DFT results

r²SCAN gives BiGaO3 (space group P63) a total magnetic moment per atom of 0.00 μB/atom.
r²SCAN+rVV10 gives NiAsP (space group Cc) a total magnetic moment per atom of 0.00 μB/atom.
r²SCAN+U predicts that Li₂Mn₅O₁₁ (space group C2/m) has a total magnetic moment per atom of 0.00 μB/atom.
r²SCAN gives TiMnBN (space group Cmcm) a total magnetic moment per atom of 0.00 μB/atom.
r²SCAN gives PaIr₃B₂ (space group P6/mmm) (remark: the magnetic order is undecided) a total magnetic moment per atom of 0.15 μB/atom.
r²SCAN predicts that TiPdGe (space group P2₁/m) has a total magnetic moment per atom of 0.00 μB/atom.
GGA-PBEsol predicts that Sr₂Rh₂Sn (space group Immm) has a total magnetic moment per atom of 0.00 μB/atom.
r²SCAN+U+rVV10 gives VCl₃ (space group P6₃/mcm) a total magnetic moment per atom of 0.00 μB/atom.
r²SCAN gives Cs₄CaF₆ (space group R3̄c) a total magnetic moment per atom of 0.00 μB/atom.
r²SCAN+rVV10 gives Ba2ZnF6 (space group I4/mmm) a total magnetic moment per atom of 0.00 μB/atom.
r²SCAN+rVV10 predicts that Rb2InAlAs4 (space group P42/m) has a total magnetic moment per atom of 0.00 μB/atom.
r²SCAN+U gives MnTaNbO₆ (space group P4₂nm) a total magnetic moment per atom of 0.00 μB/atom.